La2Zn4GaSi3 (P-4m2) by r²SCAN → σ_abs/V for a small spherical nanoparticle in water at λ = 400–700 nm 12 μm²/μm³, σ_abs/V for a small spherical nanoparticle in water at λ = 700–1350 nm 4.4 μm²/μm³
RbMgAlS3 (Cmcm) by HSE → calculated smallest direct gap 4.07 eV, calculated band gap with SOC 4.07 eV
Ni8Ga2B (Immm) by r²SCAN → average QTAIM atomic volume of Ni 11.0 Å³, average QTAIM atomic volume of Ga 11.1 Å³, average QTAIM atomic volume of B 7.3 Å³
ZnTiNb2O8 (P2), cadmium-on-zinc substitution (Cd(Zn)), substituted fraction x = 1/4 by PET-OMat-S (machine-learned potential) → substitutional energy 0.64 eV
SrPt4Sn (F-43m) by r²SCAN → density of electronic states at ε_F 0.55 per eV per atom
BaPdIn6 (P4/mmm) by r²SCAN → ε_2^inter(0.5 eV) 45, ε_2^inter(0.75 eV) 42, ε_2^inter(1 eV) 26, ε_2^inter(1.25 eV) 21, ε_2^inter(1.5 eV) 21, ε_2^inter(2 eV) 25
MoRhP (Pnma) by r²SCAN → molybdenum electric field gradient (V_zz) -11.8 ×10²¹ V/m², molybdenum electric field gradient (EFG) asymmetry parameter 0.48, modulus of the molybdenum nuclear quadrupole coupling e²Qq/h 6.28 MHz, highest NQR transition frequency for Mo 1.81 MHz, rhodium electric field gradient (V_zz) -2.71 ×10²¹ V/m², rhodium electric field gradient (EFG) asymmetry parameter 0.34
amorphous Zr63Hf32La5 oxide by r²SCAN+rVV10 (remark: a learned potential made the glass) → minimum thermal conductivity κ_min at 300 K from the Cahill model 0.97 W m⁻¹ K⁻¹, high-temperature amorphous limit of thermal conductivity (Cahill–Pohl) 1.1 W m⁻¹ K⁻¹, longitudinal sound speed c_L 5.37 km s⁻¹, v_T 2.68 km s⁻¹
In2TeS2 (I41md) by r²SCAN+rVV10 → bulk modulus B_0 20 GPa
Mg4HfGeO8 (F-43m) by r²SCAN → lowest zone-center optical phonon frequency (negative if imaginary) 146.8 1/cm, mean κ_lat (T = 300 K) 12.21 W m⁻¹ K⁻¹, directionally averaged lattice thermal conductivity at 300 K without isotope scattering 12.40 W m⁻¹ K⁻¹
Y2ScAuN (P4/mmm) by r²SCAN → density of electronic states at ε_F 0.44 per eV per atom
ZrAuZn (P6_3/mmc) by r²SCAN → hyperbolic window width 0.00 eV, average imaginary part of the interband relative permittivity (800–2500 nm) 32
Zn(0001) in contact with ZrO2(001) (tetragonal zirconia type) by r²SCAN+rVV10 with HSE06 band edges → n-type Schottky barrier height 0.86 eV
SrLaCuRuO6 (Pc) by r²SCAN+U → formation energy relative to the convex hull 0.0 meV per atom, ρ_calc 6.56 g cm⁻³
Rb2TlGaSe6 (Cm), at the lattice parameters of K2TlGaSe6 by PET-OMat-S (machine-learned potential) → lowest zone-center optical phonon frequency (negative if imaginary) 21.22 1/cm
Ba3NiNb2O9 (P-3m1), (01-12) surface, ending in half a plane of O over Ba, from the bulk band edges by r²SCAN+U → surface ionization energy 5.63 eV
ScRhGaAl4 (P4/mmm) by r²SCAN → C11 223 GPa, C12 37.5 GPa, C13 63.4 GPa, C33 205 GPa, C44 73.0 GPa, C66 49.1 GPa
K2Cr2TiTe6 (C2/m) by r²SCAN+rVV10 → free-carrier plasma frequency 0.39 eV, rms band velocity at the Fermi level 1.81 ×10⁵ m/s, electrical resistivity times electron MFP 751 ×10⁻¹⁶ Ω m², minimum plasma frequency 0.05 eV, largest principal value of ω_p 0.49 eV, resistivity × MFP along the best axis 497 ×10⁻¹⁶ Ω m²
clinoenstatite (magnesium metasilicate) (P2_1/c) by HSE → calculated smallest direct gap 6.72 eV; vs measured: MgSiO3 (enstatite, Pbca): band gap 8.8 eV (300 K, normal-incidence specular reflectance)
Ba2Ni2ClF7 (P2_1/m), (010) facet, a half-occupied layer of F termination above Ba2Ni2ClF, from the bulk band edges by HSE → surface EA 2.23 eV
trigonal GST147, antimony-site vacancy (V(Sb)), Wyckoff position 2d (1/3, 2/3, 0.15) by r²SCAN+rVV10 with HSE06 band edges → acceptor ionization energy (-/0) 0.00 eV, acceptor level (-/0) below E_c 0.50 eV, double acceptor level (2-/-) above E_v 0.00 eV, double acceptor level (2-/-) below E_c 0.50 eV, triple acceptor level (3-/2-) above E_v 0.01 eV, triple acceptor level (3-/2-) below E_c 0.50 eV
Ta3Pd (Pm-3n) by DFT-LDA → mean density of states in a window of roughly ±0.2 eV centred on E_F 1.036 states/eV per atom
Cu2HgSiTeS3 (Cm), (110) facet by r²SCAN → surface energy σ 0.33 J/m^2
UCu2As2 (P-3m1) by r²SCAN → shortest Cu–As bond length 2.44 Å, shortest U–As bond length 2.90 Å